DFT results

When Ca<sub>3</sub>Cl<sub>8</sub>Fe (C222) is calculated with r2SCAN+U+rVV10, the Curie–Weiss temperature is -0.64 K.
When melt-quenched amorphous (B<sub>2</sub>O<sub>3</sub>)<sub>0.425</sub>(CaO)<sub>0.269</sub>(SiO<sub>2</sub>)<sub>0.239</sub>(Al<sub>2</sub>O<sub>3</sub>)<sub>0.067</sub> is calculated with r2SCAN+rVV10 (remark: a learned potential made the glass), the longitudinal speed of sound is 5.39 km/s and the shear wave velocity is 2.90 km/s.
We ran HSE06 with spin–orbit coupling on valence-band holes in N<sub>4</sub>SiSnZn<sub>2</sub> (Pmn2<sub>1</sub>) and found that its (PF/τ)_max (300 K) is 15 ×10¹⁰ W/(m K² s), its (PF/τ)_max (600 K) is 33 ×10¹⁰ W/(m K² s) and its (PF/τ)_max (900 K) is 49 ×10¹⁰ W/(m K² s).
We ran r2SCAN+U on B<sub>4</sub>BiMn<sub>3</sub>O<sub>12</sub> (C2) and found that its Curie–Weiss temperature is 7.6 K.
We ran r2SCAN shifted to the HSE06 gap on O<sub>6</sub>P<sub>2</sub>Sr (P-1) and found that its long-wavelength limit of the optical refractive index n<sub>∞</sub> is 1.56, its optical dielectric constant is 2.45, its optical constant n at 589 nm is 1.57, its Δn(λ → ∞) is 0.032, its Δn(589 nm) is 0.033 and its reciprocal dispersive power is 81. Experiment gives O6P2Sr (amorphous) a refractive index of 1.5614 (at 546 nm).
We ran GGA-PBEsol on Cd2Hg5Te7 (R3m) and found that its formation energy from the elements is -0.2 eV per atom.
We ran r²SCAN on Ga<sub>3</sub>Mg<sub>4</sub>Pt (Pmm2) and found that its DOS at the Fermi level is 0.31 per eV per atom.
When electrons as charge carriers in CaPPt (Pmc2<sub>1</sub>) is calculated with HSE06 with spin–orbit coupling, the absolute Seebeck coefficient S(T = 300 K) at doping level N = 1e+18 cm⁻³ is -25 uV/K, the absolute Seebeck coefficient S(T = 300 K) at doping level N = 1e+19 cm⁻³ is -60 uV/K, the absolute Seebeck coefficient S(T = 300 K) at doping level N = 1e+20 cm⁻³ is -111 uV/K and the absolute Seebeck coefficient S(T = 300 K) at doping level N = 1e+21 cm⁻³ is -29 uV/K.
We ran r2SCAN with HSE06 band edges on the V<sub>O</sub> defect in triclinic La<sub>2</sub>O<sub>9</sub>W<sub>2</sub> (Wyckoff 2i, x = 0.18, y = 0.53, z = 0.9, growth conditions giving the defect its lowest formation energy) (remark: further charges may be stable) and found that its formation energy E<sub>f</sub> of the defect with charge +2 for a Fermi level at the top of the valence band is -5.48 eV, its formation energy E<sub>f</sub> of the defect with charge +1 for a Fermi level at the top of the valence band is -2.02 eV and its formation energy E<sub>f</sub> of the defect with charge 0 for a Fermi level at the top of the valence band is 2.41 eV.
When Cr<sub>2</sub>Ta (Fd-3m) is calculated with optB88-vdW, the calculated E<sub>gap</sub> is 0.0 eV.
When the (100) face of delta′-NTi<sub>2</sub> is calculated with r²SCAN (remark: on (100), next to Ti), the kinetic barrier to dissociation of surface-bound NH<sub>3</sub> with the r2SCAN meta-GGA is 0.51 eV, the E<sub>FS</sub>(NH<sub>3</sub> dissociation, adjacent fragments, r²SCAN) is -2.69 eV and the r2SCAN saddle-point energy for NH<sub>3</sub> dissociation is -0.435 eV.
When Au<sub>4</sub>Ga<sub>2</sub>ScTi (P4/mmm) is calculated with r²SCAN, the avg. Bader charge (Sc) is 1.65 e, the avg. Bader charge (Ti) is 1.55 e, the avg. Bader charge (Au) is -1.02 e and the avg. Bader charge (Ga) is 0.44 e.
We ran HISS+SOC on AlAs<sub>3</sub>N<sub>3</sub>P (P3m1) and found that its calculated E<sub>gap</sub> is 0.0 eV.
When the Ho<sub>Ca</sub> defect in paralstonite BaC<sub>2</sub>CaO<sub>6</sub> (at the defect's most favorable μ limit) is calculated with r2SCAN with HSE06 band edges, the formation energy E<sub>f</sub> of the defect with charge +1 for a Fermi level at the top of the valence band is -2.69 eV, the formation energy E<sub>f</sub> of the defect with charge 0 for a Fermi level at the top of the valence band is 2.13 eV and the formation energy E<sub>f</sub> of the defect with charge -1 for a Fermi level at the top of the valence band is 5.50 eV.
We ran r²SCAN on IrPtScSn (F-43m) and found that its unscreened plasma energy of the conduction electrons is 5.21 eV, its first (lowest) plasmon energy is 13.46 eV, its solar-weighted absorptance of an optically thick sample is 44 %, its visible light transmittance of a 10 nm film is 38 % and its average interband contribution to Im(ε) in the 800–2500 nm range is 32.
When a V(110)/MgO(001) stack is calculated with r2SCAN+rVV10, the film–substrate separation is 2.32 Å.
We ran r2SCAN with HSE06 band edges on the Bi<sub>Lu</sub> defect in Bi<sub>3</sub>LuO<sub>6</sub> (R-3) (Wyck. 3a, frac. coords. 0 0 0) (remark: further charges may be stable) and found that its zero-phonon line (ZPL) for electron capture at q = +2 is 2.02 eV, its relaxation energy E<sub>rel</sub> (electron capture, initial charge +2) is 1.06 eV, its average vibrational quantum for electron capture by a centre of charge +2 is 60 meV and its lower bound on the Huang–Rhys factor S for electron capture in charge state +2 is 17.8.
We ran DFT-LDA on InKO<sub>8</sub>W<sub>2</sub> (P-3m1) and found that its average high-frequency dielectric constant is 2.962, its long-wavelength refractive index n<sub>∞</sub> averaged over polarisation directions is 1.721 and its birefringence (n<sub>e</sub> − n<sub>o</sub>) is -0.040.
When Sc<sub>8</sub>Se (P-62m) is calculated with r²SCAN, the spectral reflectance R(λ) at 450 nm is 48 %, the spectral reflectance R(λ) at 550 nm is 56 %, the spectral reflectance R(λ) at 633 nm is 53 % and the spectral reflectance R(λ) at 650 nm is 52 %.
We ran PET-OMat-S (machine-learned potential) on Mn<sub>5</sub>Sc (F-43m) (remark: not the ground state) and found that its lowest q = 0 optical phonon frequency ν<sub>opt</sub> (minus sign if imaginary) is 141.1 cm-1.
When Cl<sub>4</sub>InK<sub>2</sub>Rb (P2/m) is calculated with r2SCAN+rVV10, the formation energy from the elements is -1.9 eV per atom.
We ran r2SCAN+rVV10 and r2SCAN on Hg3(BO3)2 (R-3c) and found that its electron Fröhlich coupling constant is 2.76, its electron polaron binding energy E<sub>p</sub> is 118 meV, its electron-polaron mass m<sub>pol</sub> is 2.3 m_e, its hole–LO-phonon Fröhlich coupling α<sub>h</sub> is 4.22, its binding energy of the hole polaron is 186 meV and its effective longitudinal optical phonon frequency is 42 meV.
We ran r²SCAN on Sr2LaRh (R3m) and found that its interstitial electron count per f.u. is 0.05.
We ran r2SCAN+U on Ca<sub>2</sub>O<sub>6</sub>TiW (P2<sub>1</sub>/c) and found that its volumetric mass density is 5.83 g/cm³ and its energy relative to competing phases is 51 meV/atom.
We ran HSE on rhombohedral NbO<sub>6</sub>Pb<sub>2</sub>Sc (R3) and found that its total magnetic moment per atom is 0.0 μB per atom.
We ran r²SCAN on GaNi<sub>4</sub>Zn<sub>5</sub> (C2/m) and found that its interband contribution to ε<sub>2</sub> at 0.5 eV is 92, its interband contribution to ε<sub>2</sub> at 0.75 eV is 54, its interband contribution to ε<sub>2</sub> at 1 eV is 26, its interband contribution to ε<sub>2</sub> at 1.25 eV is 21, its interband contribution to ε<sub>2</sub> at 1.5 eV is 22 and its interband contribution to ε<sub>2</sub> at 2 eV is 13.
We ran r²SCAN on hcp Fe and found that its real permittivity ε′ at 633 nm is -4.1 and its optical dielectric constant (imaginary part, 633 nm) is 24.
We ran r2SCAN+rVV10 on Cd<sub>2</sub>STe (I-42d) and found that its shear modulus μ is 14.9 GPa, its E is 40.8 GPa, its Poisson ratio (ν) is 0.37, its volumetric mass density is 5.42 g/cm³, its B is 51.7 GPa and its universal anisotropy index (5G_V/G<sub>R</sub> + K<sub>V</sub>/K<sub>R</sub> − 6) is 1.2.
We ran HSE on the (010) face of GaNO<sub>2</sub>Zn<sub>2</sub> (Cmc2<sub>1</sub>) (outermost layer GaNO2Zn2, subsurface GaNO2Zn2, from the bulk band edges) and found that its surface electron affinity (EA) is 4.1 eV.
When ThCr2Si2-type As<sub>2</sub>LaNi<sub>2</sub> ((001) biaxial strain, ε = +1.5%) is calculated with PET-MAD-S 1.6 (machine-learned potential), the lowest q = 0 optical phonon frequency ν<sub>opt</sub> (minus sign if imaginary) is -50.97 cm-1.
We ran r2SCAN+rVV10 shifted to the HSE06 gap on C28H22Cl2N2 (P-1) and found that its long-wavelength limit of the optical refractive index n<sub>∞</sub> is 2.08, its optical dielectric constant is 4.32, its optical constant n at 589 nm is 3.26, its Δn(λ → ∞) is 0.793, its Δn(589 nm) is 3.180 and its direct absorption onset at α = 1 μm⁻¹ is 2.17 eV.
When KNaRuOsO6 (P63mc) is calculated with r2SCAN+rVV10, the shear modulus μ is 48 GPa and the E is 126 GPa.